Calculated properties

Crystal  Symmetry  Functional  Result
Y4AsP2Sb  Cmmm, No. 65  r2SCAN meta-GGA  unit cell volume (16 atoms) 401.7 Å³
CsZnInBr2Cl4  C2, No. 5  LDA+U  unit cell volume 541.0 Å³; number of atoms in the cell 18; volume per atom 30.06 Å³
AgNb2O6  Immm, No. 71  r2SCAN meta-GGA  unit cell volume (36 atoms) 456.5 Å³
KNbF6  F-43m, No. 216  PBE0  unit cell volume 667.2 Å³; number of formula units Z 4